Computed values

r2SCAN meta-GGA predicts that La2GaGe2 [P4/mbm] has a net magnetic moment μ of 0.0 Bohr magnetons per atom.
r2SCAN meta-GGA gives ordered Cs0.5Rb0.5Se0.25S0.75 [Pmm2] a net magnetic moment μ of 0.0 Bohr magnetons per atom.